Calculated properties

Cr2 O13 V4 (P2<sub>1</sub>/c) by r2SCAN+U => total spin moment per formula unit 0.00 μB
F5 Fe1 Mn1 (C222<sub>1</sub>) by r2SCAN+U => total spin moment per formula unit 0.00 μB